First-principles data

crystal; symmetry; method; result
tetragonal As₂Ni₂Zr; I4/mmm; DFT-PBEsol; "electronic DOS in a window of about ±0.2 eV centered on the Fermi energy 0.521 states/eV per atom; elastic tensor component C11 212.0 GPa; elastic tensor component C12 124.8 GPa; elastic tensor component C13 131.4 GPa; elastic tensor component C33 178.9 GPa; elastic tensor component C44 -1.73 GPa"
monoclinic Bi₂Ti₂O₇ (bismuth pyrotitanate); C2/m; DFT-r2SCAN; "electron effective mass for density of states calculations 1.3 m_0; effective density of states in the conduction band at room temperature 3.8e+19 cm⁻³; energy offset of the second conduction band from the first 0.29 eV; hole mass 1.8 m_0; hole DOS effective mass 2.8 m_0; effective valence band density of states (300 K) 1.2e+20 cm⁻³"